First-principles data

Crystal  Space group  Functional  Remark  Result
Zr₂Ta₂CoIrSi₄  C222  PBEsol+SOC  another spin order may be lower  total magnetic moment per formula unit 1.20 μB
La₆Al₂As₇  R3̄  DFT-PBE  -  net magnetisation per formula unit 0.00 μB
Rb₂ZnNp₃O₁₂  C2/m  DFT-r2SCAN  -  total magnetic moment 0.00 μB/formula unit
defect chalcopyrite CdAl₂S₄  -  r2SCAN+rVV10  -  magnetic moment per formula unit 0.00 μB
Nb₆FeIn  Pm3̄  DFT-r2SCAN  -  magnetic moment 0.00 μB/formula unit
CoIr  P3̄m1  SCAN  other calculations of this phase find no net moment  total spin moment per formula unit 1.94 μB
ZnAl2GeN4  P-42m  DFT-r2SCAN  -  total spin moment 0.00 μB per formula unit
UPd₂Sn₃  P6/mmm  DFT-PBEsol  not the ground state  magnetic moment 2.87 μB/formula unit
Zr₆HgAl₆C₉Sb₂  R3̄m  r2SCAN+rVV10  -  magnetic moment 0.00 μB/formula unit
BiF3  R-3  HSE06+D3  -  magnetic moment 0.00 μB/formula unit
Na₂MnCr₂Se₆  C2/m  DFT-r2SCAN  -  total spin moment 9.00 μB/formula unit
ω-FeCu₂Al₇  -  DFT-r2SCAN  -  total magnetic moment 0.00 μB/formula unit